Simulation summary

r2SCAN with HSE06 band edges gives a substitutional carbon impurity at the nitrogen site (C_{N}) in Ge₂N₆Sr₅ in C2/c (on the 8f position with (x, y, z) = (0.22, 0.07, 0.44)) a number of unpaired electrons in the +1 charge state of 0.00, a number of unpaired electrons in the 0 charge state of 1 and a number of unpaired electrons in the -1 charge state of 0.00.

HSE06 predicts that La₂S₄Yb in I4̄2d has a calculated bandgap of 1.7 eV.

r2SCAN+SOC predicts that Sc4Co3Pt in R-3m has an orbital moment μL of Pt for spins parallel to the c axis of 0.039 Bohr magnetons and a Pt orbital moment for magnetization along the a axis of 0.037 Bohr magnetons.

r2SCAN gives F₆Fr₂NaYb in Fm3̄m an electric field gradient Vzz at Fr of -0.083 ×10²¹ V/m², an asymmetry parameter η of the Fr EFG tensor of 0.00, an electric field gradient Vzz at Na of -0.024 ×10²¹ V/m², an asymmetry parameter η of the Na EFG tensor of 0.00, an absolute value of the nuclear quadrupole coupling constant of sodium of 0.060 MHz and a maximum sodium nuclear quadrupole resonance (NQR) frequency of 0.030 MHz.

PBEsol gives ordered Mg₀.₈Zn₀.₂S₀.₄Se₀.₆ in Imm2 (-0.75% equibiaxial strain in (001)) a strain-induced change in total energy of 0.425 meV/atom and an avg. in-plane stress (+ = tension) of -0.384 GPa.

PBEsol predicts that ordered KTa₀.₇₅Nb₀.₂₅O₃ in Im3̄m (remark: without LO-TO splitting) has a maximum zone-center phonon frequency (no LO-TO splitting) of 880 1/cm.

r2SCAN predicts that AlSiCN in Pmn21 has a formation energy per atom of -0.9 eV per atom.

r2SCAN+SOC predicts that p-type transport in Cl₆Cs₂HgPd in I4/mmm (remark: The undoped crystal's own electrons and holes change the coefficient by 10 μV/K or more up to 10¹⁸ per cm³ at 900 K, and the second set's often at heavier doping and lower temperature too. Those values hang on the gap, and on giving electrons and holes the same relaxation time. r2SCAN usually makes a gap too narrow. HSE06 gives these bands a gap of 2.15 eV) has a highest power factor normalised by the relaxation time at 300 K with a Seebeck coefficient of magnitude no less than 100 microvolts per K of 12 ×10¹⁰ W/(m K² s).